DFT results

## orthorhombic YZr2In (space group No. 63)
r2SCAN meta-GGA results
L* value: 75
color coordinate a*: 0.00
CIELAB b* (+ yellow, − blue): 0.00
chroma C*: 0.00

## C15 HfV2
vdW-DF3-opt2 results
total magnetic moment per atom: 0.00 μ_B/atom

## monoclinic TlCu(SO4)(OH) (space group No. 11)
r²SCAN+U+rVV10 results
B0: 46 GPa

## monoclinic Ba2Bi2O2Se3(20-1) slab (space group No. 12), outermost layer Se, subsurface Bi
r²SCAN+rVV10 results
change in distance of the outermost Se atoms from the slab midplane on relaxation: -0.13 Å

## BaMgS2 (space group Pmmn)
r²SCAN+rVV10 results
remark: without LO-TO splitting
highest-frequency Γ mode without LO–TO splitting: 357 1/cm

## triclinic Na4WO5 (space group No. 2)
the RPA on the volume (on PBEsol's orbitals) results
RPA equilibrium volume: 11.96 Å³/atom

## monoclinic La2SnSe4 (space group No. 12)
r²SCAN+rVV10 results
mean Bader charge on lanthanum atoms: 1.84 e
mean Bader charge on tin atoms: 0.98 e
mean Bader charge on selenium atoms: -1.17 e

## orthorhombic Fe2Co3Al (space group No. 65)
r2SCAN meta-GGA results
B0: 205 GPa